With r²SCAN, we obtain for MnInAlS₄ (I4̄, No. 82) (at 300 K) a κL along a of 7.4 W/mK, a lattice thermal conductivity along the b axis of 7.4 W/mK and a lattice thermal conductivity κl in the c direction of 8.5 W/mK.

With r²SCAN, we obtain for magnesium hafnate (R3̄, No. 148) (at 600 K) a κL along a of 4.3 W/mK, a lattice thermal conductivity along the b axis of 4.3 W/mK and a lattice thermal conductivity κl in the c direction of 4.2 W/mK.

Calculations on CuScF5 (C2/c) (at 300 K) with r²SCAN yield a lattice thermal conductivity κL of 3.9 W/mK, a κL (isotopically pure) of 3.9 W/mK, a phonon thermal conductivity for a grain size of 100 nm of 3.5 W/mK, a phonon thermal diffusivity of 1.4 mm²/s, a heat capacity at constant volume (Cv) of 2.71 MJ/(m³ K) and a heat-capacity-weighted anharmonic phonon linewidth as a percentage of frequency of 4.1.

Calculations on BaSr4O5 (C2/m) (at 300 K) with r²SCAN yield a lattice thermal conductivity κL of 4.1 W/mK, a κL (isotopically pure) of 4.2 W/mK, a phonon thermal conductivity for a grain size of 100 nm of 2.8 W/mK, a phonon thermal diffusivity of 2.0 mm²/s, a heat capacity at constant volume (Cv) of 2.09 MJ/(m³ K) and a heat-capacity-weighted anharmonic phonon linewidth as a percentage of frequency of 3.8.

With r²SCAN, we obtain for MgZn₄Se₅ (P3m1, No. 156) (at 300 K) a lattice thermal conductivity κL of 12 W/mK, a κL (isotopically pure) of 13 W/mK, a phonon thermal conductivity for a grain size of 100 nm of 6.1 W/mK, a phonon thermal diffusivity of 7.2 mm²/s, a heat capacity at constant volume (Cv) of 1.67 MJ/(m³ K) and a heat-capacity-weighted anharmonic phonon linewidth as a percentage of frequency of 0.86.

Calculations on Al₂CrS₄ (I4̄, No. 82) (at 300 K) with r²SCAN yield a lattice thermal conductivity κL of 6.6 W/mK, a κL (isotopically pure) of 6.7 W/mK, a phonon thermal conductivity for a grain size of 100 nm of 3.8 W/mK, a phonon thermal diffusivity of 4.1 mm²/s, a heat capacity at constant volume (Cv) of 1.62 MJ/(m³ K) and a heat-capacity-weighted anharmonic phonon linewidth as a percentage of frequency of 1.3.

Calculations on Gd₅Ru₂O₁₂ (C2/m, No. 12) (at 300 K) with r²SCAN yield a κL along a of 8.9 W/mK, a lattice thermal conductivity along the b axis of 12 W/mK and a lattice thermal conductivity κl in the c direction of 8.1 W/mK.

Calculations on Ru4Si3 (Pnma) (at 300 K) with r²SCAN (remark: metallic, and in good metals electrons carry most of the heat; the lattice part leaves out scattering by electrons, so may be too high) yield a κL along a of 3.4 W/mK, a lattice thermal conductivity along the b axis of 3.8 W/mK and a lattice thermal conductivity κl in the c direction of 2.9 W/mK.